Simulation summary

formula & symmetry & method & result \\
\hline
Au2 Ba1 Bi4 & P4_2/mnm, tetragonal & r²SCAN+rVV10 & electric field gradient V_zz at Ba -1.76 ×10²¹ V/m²; magnitude of the Ba quadrupole coupling constant 10.0 MHz; highest Ba NQR frequency 5.08 MHz; electric field gradient V_zz at Bi -33.9 ×10²¹ V/m²; bismuth electric field gradient (EFG) asymmetry parameter 0.40 \\
MoWSe4 & P-6m2 & r²SCAN+D3(BJ) & volume per atom 20.5 Å³/atom \\